| formula | space group | theory | result |
|---|---|---|---|
| Ru₃W | Imm2, no. 44 | r2SCAN meta-GGA | unscreened plasma energy of the conduction electrons 6.50 eV; lowest bare plasma energy over all polarisations 6.03 eV; lowest-energy plasmon 10.85 eV; solar absorptance αs (opaque) 31 %; visible light transmission (VLT) through a 10 nm film 9 %; spectral extent of optical hyperbolicity 0.00 eV |
| Zr₂O | P-31m, no. 162 | r2SCAN meta-GGA | unscreened plasma energy of the conduction electrons 2.55 eV; lowest bare plasma energy over all polarisations 1.96 eV; lowest-energy plasmon 7.52 eV; solar absorptance αs (opaque) 49 %; visible light transmission (VLT) through a 10 nm film 24 %; spectral extent of optical hyperbolicity 0.00 eV |
| BiLa₆As₂S₃ | C2/m, no. 12 | r2SCAN+rVV10 | unscreened plasma energy of the conduction electrons 3.27 eV; lowest bare plasma energy over all polarisations 2.93 eV; lowest-energy plasmon 1.37 eV; width of the transparency window above the plasmon 0.09 eV; solar absorptance αs (opaque) 62 %; visible light transmission (VLT) through a 10 nm film 57 % |
| RhAc₂Si₃ | Fmmm, no. 69 | r2SCAN meta-GGA | unscreened plasma energy of the conduction electrons 2.00 eV; lowest bare plasma energy over all polarisations 1.73 eV; lowest-energy plasmon 13.56 eV; solar absorptance αs (opaque) 52 %; visible light transmission (VLT) through a 10 nm film 24 %; spectral extent of optical hyperbolicity 0.00 eV |
| Zn₄BaGe₃ | P4/mmm, no. 123 | r2SCAN meta-GGA | unscreened plasma energy of the conduction electrons 3.29 eV; lowest bare plasma energy over all polarisations 3.09 eV; lowest-energy plasmon 12.92 eV; solar absorptance αs (opaque) 44 %; visible light transmission (VLT) through a 10 nm film 20 %; spectral extent of optical hyperbolicity 0.00 eV |
| Mg3Ni4In2 | P-3m1 | r2SCAN meta-GGA | unscreened plasma energy of the conduction electrons 5.45 eV; lowest bare plasma energy over all polarisations 4.76 eV; lowest-energy plasmon 13.49 eV; −ε1/ε2 at 633 nm 0.18; solar absorptance αs (opaque) 40 %; visible light transmission (VLT) through a 10 nm film 39 % |
| PdNi₂Se₄ | P-1, no. 2 | r2SCAN meta-GGA | unscreened plasma energy of the conduction electrons 3.31 eV; lowest bare plasma energy over all polarisations 2.94 eV; lowest-energy plasmon 20.19 eV; −ε1/ε2 at 633 nm 0.32; solar absorptance αs (opaque) 41 %; visible light transmission (VLT) through a 10 nm film 31 % |
| ZnPd₃Mg₄ | P4/mmm, no. 123 | r2SCAN meta-GGA | unscreened plasma energy of the conduction electrons 6.58 eV; lowest bare plasma energy over all polarisations 5.96 eV; lowest-energy plasmon 7.94 eV; −ε1/ε2 at 633 nm 1.2; solar absorptance αs (opaque) 22 %; visible light transmission (VLT) through a 10 nm film 29 % |
| CuAuBe4 | F-43m | r2SCAN meta-GGA | unscreened plasma energy of the conduction electrons 5.34 eV; lowest-energy plasmon 18.94 eV; −ε1/ε2 at 633 nm 0.07; solar absorptance αs (opaque) 45 %; visible light transmission (VLT) through a 10 nm film 35 %; interband ε2 averaged over 800–2500 nm 23 |
| GaWMn₂ | Fm-3m, no. 225 | r2SCAN meta-GGA | unscreened plasma energy of the conduction electrons 3.57 eV; lowest-energy plasmon 19.74 eV; solar absorptance αs (opaque) 50 %; visible light transmission (VLT) through a 10 nm film 24 %; interband ε2 averaged over 800–2500 nm 22 |
| Al₁₄Ni | P4₂/mnm, no. 136 | r2SCAN meta-GGA | unscreened plasma energy of the conduction electrons 6.18 eV; lowest bare plasma energy over all polarisations 6.08 eV; lowest-energy plasmon 16.31 eV; −ε1/ε2 at 633 nm 1.8; solar absorptance αs (opaque) 12 %; visible light transmission (VLT) through a 10 nm film 9 % |
| GaPtNi | P6₃/mmc, no. 194 | r2SCAN meta-GGA | unscreened plasma energy of the conduction electrons 4.84 eV; lowest bare plasma energy over all polarisations 3.19 eV; lowest-energy plasmon 14.16 eV; −ε1/ε2 at 633 nm 0.08; solar absorptance αs (opaque) 40 %; visible light transmission (VLT) through a 10 nm film 23 % |